Cs3NaMoWO8 (space group P3m1) by DFT (PBEsol) -> cell volume (14 atoms) 282.0 Å³, volume per atom 20.14 Å³
Hf2CrRh (space group P4/mmm) by r2SCAN meta-GGA -> cell volume (4 atoms) 67.58 Å³, volume per atom 16.90 Å³
NbPt4Pd2 (space group C2/m) by r²SCAN+SOC -> cell volume (14 atoms) 214.7 Å³
Ca2Zn4Ga3Sn (space group P-4m2) by r2SCAN meta-GGA -> cell volume 198.2 Å³, number of atoms in the cell 10
K2PbS2 (space group P-3m1) by r²SCAN+rVV10 -> cell volume (5 atoms) 146.2 Å³
TaSCl (space group R3m) by r²SCAN+rVV10 -> cell volume (hexagonal axes, 9 atoms) 172.3 Å³
Li2MgGeTe4 (space group I-4) by PET-OMat-S (machine-learned potential) -> cell volume 514.0 Å³, number of formula units Z 2
Na (space group Im-3m) by EAM (force field) -> cell volume 78.99 Å³, number of atoms in the cell 2
K2Sm3H3S4 (space group P-3m1) by r2SCAN meta-GGA -> cell volume (12 atoms) 250.4 Å³
Sr2MgBi2 (space group Cmc21) by r²SCAN+SOC -> cell volume 718.1 Å³, number of formula units Z 4, volume per atom 35.91 Å³
La5AuSi2 (space group I4/mcm) by r2SCAN meta-GGA -> cell volume 928.0 Å³, number of formula units Z 4
Al4N3P (space group P3m1) by DFT (PBEsol) -> cell volume (Z = 1) 99.85 Å³
Y2Ni3SnGe4 (space group P-4m2) by r²SCAN+rVV10 -> cell volume 170.5 Å³, number of atoms in the cell 10
Ag2O3 (space group Fdd2) by optB88-vdW (remark: doubtful: it relaxed to a cell whose proportions differ from the given one's by over 8%) -> cell volume 510.9 Å³, number of formula units Z 8, volume per atom 12.77 Å³
Ga5P4Sb (space group R3m) by HISS -> cell volume (hexagonal axes) 645.7 Å³, number of formula units Z 3
potassium ferrite (space group P212121) by r²SCAN+U -> cell volume 255.8 Å³, number of atoms in the cell 16
Ge2Si3 (space group R3m) by Tersoff (force field) -> cell volume (hexagonal axes, 30 atoms) 630.6 Å³
Ni7Cu5 (space group Pmm2) by r2SCAN meta-GGA -> cell volume 130.1 Å³, number of atoms in the cell 12
LuFe2 (space group Fd-3m) by DFT (PBEsol) -> cell volume 344.3 Å³, number of formula units Z 8, volume per atom 14.35 Å³
ordered GeS0.6Te0.4 (space group Immm) by r²SCAN+rVV10 -> cell volume (20 atoms) 443.2 Å³
NaLiS2 (space group P3m1) by MACE-MPA-0+D3(BJ) (machine-learned potential) -> cell volume 295.4 Å³, number of formula units Z 4, volume per atom 18.46 Å³
Hf2InN (space group R3m) by MACE-MPA-0 (machine-learned potential) -> cell volume (hexagonal axes) 201.9 Å³, number of atoms in the cell 12
GaAl2N3 (space group Cm) by r²SCAN+rVV10 -> cell volume 256.6 Å³, number of atoms in the cell 24
SrLaAg2Ga2 (space group P-3m1) by HSE12 (remark: doubtful: it relaxed to a cell whose proportions differ from the given one's by over 8%) -> cell volume (Z = 1) 152.4 Å³
LaPdGa2 (space group Cmcm) by PET-MAD-S 1.6 (machine-learned potential) -> cell volume 342.0 Å³, number of atoms in the cell 16
potassium dichloroiodate(I) (space group P63/mmc) by r2SCAN meta-GGA -> cell volume 334.1 Å³, number of formula units Z 2
InBiS2 (space group P-6m2) by DFT (PBE) -> cell volume (Z = 1) 121.8 Å³
IrAlO4 (space group I41md) by HISS -> cell volume 228.3 Å³, number of formula units Z 4
HfMo2Ga2 (space group P4/mbm) by DFT (PBEsol) -> cell volume 158.8 Å³, number of formula units Z 2, volume per atom 15.88 Å³
Ta3NbC4 (space group I4/mmm) by rev-vdW-DF2 -> cell volume 179.0 Å³, number of formula units Z 2, volume per atom 11.19 Å³
ZrMoWN3 (space group Imm2) by PET-OMat-S (machine-learned potential) -> cell volume (Z = 2) 137.5 Å³
Ti3O (space group R-3c) by DFT (PBEsol) -> cell volume (hexagonal axes) 318.2 Å³, number of atoms in the cell 24